NdRuSiH in P4/nmm, face: (0 0 1) by r²SCAN => share of the equilibrium shape on {001} 17 %
tetragonal Pb₂ZnHgSb₄ in I-4, no. 82 by r2SCAN+rVV10 (remark: with most of the surface rearranged) => share of the equilibrium shape on {001} 0.0 %